DFT results

| Crystal | Symmetry | System | Method | Remark | Result |
|---|---|---|---|---|---|
| NiTiMg | P4/nmm | temperature: 300 | Boltzmann equation in r²SCAN | without scattering by electrons; metallic, and in good metals electrons carry most of the heat; the lattice part leaves out scattering by electrons, so may be too high | average lattice thermal conductivity at 300 K from the Boltzmann transport equation with r2SCAN 6.09 W/(m K); lattice contribution to the thermal conductivity along the least conducting axis at 300 K, calculated by solving the BTE with the r²SCAN functional 2.84 W/(m K); κ_L anisotropy (max/min) at 300 K from the r²SCAN phonon BTE 2.71 |
| MnCN2 | R-3m | temperature: 300 | Boltzmann equation in r²SCAN | without scattering by spins | average lattice thermal conductivity at 300 K from the Boltzmann transport equation with r2SCAN 10.02 W/(m K); lattice thermal conductivity along the least conductive direction at 300 K (r2SCAN) 8.80 W/(m K); κ_L anisotropy (max/min) at 300 K from the r²SCAN phonon BTE 1.42 |